| Formula | Symmetry | Theory | 4p-projected electron count per Ge site in the occupied bands | Occupied Ge 4p band centre relative to EF [eV] |
|---|---|---|---|---|
| SmPtGe2 | #71 | r²SCAN | 2.8 | -3.58 |